a-Sn₀.₅₁Zn₀.₂₉Zr₀.₁₁In₀.₀₉O₁.₆₆₅ / r2SCAN+rVV10 (remark: a learned potential made the glass) / harmonic heat capacity (100 K) 0.176 J/(g K) / harmonic heat capacity (150 K) 0.259 J/(g K) / harmonic heat capacity (200 K) 0.323 J/(g K) / harmonic heat capacity (250 K) 0.371 J/(g K) / harmonic heat capacity (300 K) 0.405 J/(g K) / harmonic heat capacity (400 K) 0.449 J/(g K)
amorphous silicon oxynitride (N/(N+O) = 0.77) / r2SCAN+rVV10 (remark: a learned potential made the glass) / harmonic heat capacity (500 K) 0.957 J/(g K) / harmonic heat capacity (600 K) 1.03 J/(g K)
amorphous Ta77Si23 / r2SCAN (remark: a learned potential made the glass) / harmonic heat capacity (500 K) 0.166 J/(g K) / harmonic heat capacity (600 K) 0.168 J/(g K)
amorphous As14Se86 / r2SCAN+rVV10 (remark: a learned potential made the glass) / harmonic heat capacity (500 K) 0.312 J/(g K) / harmonic heat capacity (600 K) 0.314 J/(g K)
amorphous Co₀.₅₆Fe₀.₂₂Nb₀.₁₇B₀.₀₅ alloy / r2SCAN (remark: a learned potential made the glass) / harmonic heat capacity (500 K) 0.391 J/(g K) / harmonic heat capacity (600 K) 0.395 J/(g K)
a-Al₀.₆Si₀.₄O₁.₇ / r2SCAN+rVV10 (remark: a learned potential made the glass) / harmonic heat capacity (500 K) 0.996 J/(g K) / harmonic heat capacity (600 K) 1.06 J/(g K)
amorphous Sb34As13Se53 / r2SCAN+rVV10 (remark: a learned potential made the glass) / harmonic heat capacity (100 K) 0.203 J/(g K) / harmonic heat capacity (150 K) 0.234 J/(g K) / harmonic heat capacity (200 K) 0.247 J/(g K) / harmonic heat capacity (250 K) 0.254 J/(g K) / harmonic heat capacity (300 K) 0.258 J/(g K) / harmonic heat capacity (400 K) 0.263 J/(g K)
a-Si₀.₈₃Al₀.₁₇O₁.₉₂ / r2SCAN+rVV10 (remark: a learned potential made the glass) / harmonic heat capacity (100 K) 0.262 J/(g K) / harmonic heat capacity (150 K) 0.415 J/(g K) / harmonic heat capacity (200 K) 0.544 J/(g K) / harmonic heat capacity (250 K) 0.652 J/(g K) / harmonic heat capacity (300 K) 0.743 J/(g K) / harmonic heat capacity (400 K) 0.882 J/(g K)